r²SCAN+rVV10 predicts that GeRu2O7 (Pnna) has a net magnetic moment of 0.0 μB/atom.